At the DFT-r2SCAN level, orthorhombic Ti3GeC (Pnma, orthorhombic) shows a mean Bader charge on titanium atoms of 1.31 e, a mean Bader charge on germanium atoms of -1.82 e and a mean Bader charge on carbon atoms of -2.10 e.
At the DFT-r2SCAN level, hexagonal Mn2Ge (P63/mmc, hexagonal) (300 K) shows a heat-carrier mean free path (median) of 7.3 nm, a median group velocity vg of the heat carriers of 2.4 km/s and a median phonon scattering time for heat-carrying modes of 3.1 ps.
At the r2SCAN+rVV10 level, C24H46Cl2P2Pd (P-1) shows a shear modulus of 6.3 GPa, a Young's modulus (Y) of 16.1 GPa, a Poisson's ratio ν of 0.29, a volumetric mass density of 1.53 g/cc, a hydrostatic bulk modulus of 12.4 GPa and an elastic anisotropy index Aᵁ of 2.2.
According to DFT-r2SCAN, hexagonal SrPd6Ga4 (P-6m2, hexagonal) has an ε2 at 0.5 eV excluding the intraband (Drude) term of 67, an ε2 at 0.75 eV excluding the intraband (Drude) term of 53, an ε2 at 1 eV excluding the intraband (Drude) term of 29, an ε2 at 1.25 eV excluding the intraband (Drude) term of 34, an ε2 at 1.5 eV excluding the intraband (Drude) term of 25 and an ε2 at 2 eV excluding the intraband (Drude) term of 15.